Crystal & Space group & System & Functional & Remark & Result \\
\hline
Cd3Hg2S2Te3 & R3m & (11-20) surface, 6.6 Å film & DFT-PBEsol & - & calculated band gap Eg 1.1 eV \\
AgAuB2Pt6 & P6/mmm, hexagonal & - & DFT-r2SCAN & - & unscreened free-carrier plasma energy ħω_p 5.87 eV; unscreened plasma energy (minimum over polarisation directions) 5.47 eV; energy of the lowest plasmon mode 16.91 eV; Q_LSP (−ε′/ε″) at 633 nm 0.69; absorptance averaged over the solar spectrum in the opaque limit 34 %; visible transmittance T_vis at a film thickness of 10 nm 31 % \\
C8H8Ag2N4O5S & P-1 & - & r2SCAN+rVV10 shifted to the HSE06 gap & - & calculated offset of the absorption onset above the band gap 0.00 eV; α_dir(589 nm) 0.00 per μm; ideal PCE at 0.5 μm absorber thickness (direct transitions only) 12.6 % \\
Br4TlU & C2/c, monoclinic & - & r2SCAN+U & - & depth of the other spin channel's band edge below the valence band maximum 1.44 eV; energy of the other spin channel's band edge above the conduction band minimum 1.20 eV \\
AlMoO7V & Pnma, orthorhombic & - & DFT-r2SCAN & - & mean Al Bader volume 3.1 Å³; mean V Bader volume 7.3 Å³; mean Mo Bader volume 10.9 Å³; mean O Bader volume 16.3 Å³ \\
Mn2NaP2Rb & P4/nmm, tetragonal & - & r2SCAN+rVV10 & - & V/N 21 Å3/atom \\
PtAg3 & P4/mmm & - & DFT-r2SCAN & - & V/N 17 Å3/atom \\
AsCuO5Zn & Pnnm, orthorhombic & - & DFT-r2SCAN & has imaginary modes & frequency of the most unstable phonon mode -23 cm-1; highest phonon frequency ω_max 924 cm-1 \\
Al5As4GaP2 & P3m1, trigonal & point defect Ga_Al× (site 5 of 5), 48-atom cell & WC & - & calculated largest eigenvalue gap in the neighborhood of the Fermi level 1.241 eV; calculated occupied-unoccupied gap 1.241 eV \\
Al14W & P42/mnm, tetragonal & - & DFT-r2SCAN & - & CIELAB lightness L* 90; CIE 1976 a* coordinate 0.00; CIELAB b* (+ yellow, − blue) -1; chroma in the CIE L*a*b* colour space 1 \\
BaSrPb2Br8 & Pmmm & - & r2SCAN+rVV10 & - & formation energy per atom -1.7 eV atom⁻¹ \\
GaNO4Sn & Pmn21, orthorhombic & - & r2SCAN+rVV10 & - & formation energy per atom -1.6 eV atom⁻¹ \\
Cu5Rh6Sb & Cmmm, orthorhombic & - & DFT-r2SCAN & - & saturation magnetisation μ_0M_s 0.22 T; spin polarization at the Fermi level -42 % \\
YCrBr6 & C2 & - & r2SCAN+U+rVV10 & - & net magnetic moment μ 0.4 μB per atom \\
Ir2MoRh & Amm2, orthorhombic & - & DFT-r2SCAN & - & mean Mo Bader volume 11.9 Å³; mean Rh Bader volume 13.9 Å³; mean Ir Bader volume 15.6 Å³ \\
Pm-3m NdZn(100) on I41/amd ThCl4(001) & - & - & r2SCAN+rVV10 & - & closest atomic contact across the interface 2.81 Å; interface dipole -0.93 eV \\